First-principles data

Crystal	Space group	Case	Theory	Result
α-Ti	P63/mmc	+0.8% biaxial strain in the (0001) plane	r2SCAN meta-GGA	lowest optical phonon at the zone centre (negative if imaginary) 149.9 cm⁻¹
α-HgI2	P42/nmc	sheet, 3 layers	r2SCAN+D3(BJ)	surface ionization energy 6.3 eV